Computed values

2H-InAs by r²SCAN => volume of the conventional unit cell 113.4 Å³, number of formula units Z 2
Fe4Ni15Zn in P4/mmm by r²SCAN => volume of the conventional unit cell 217.2 Å³, number of atoms in the cell 20
BiSBr in P-1 by HSE06+D3(BJ) => volume of the conventional unit cell 158.5 Å³, number of formula units Z 2
TaC2 in P6/mmm by GGA-PBEsol => volume of the conventional unit cell 26.80 Å³, number of atoms in the cell 3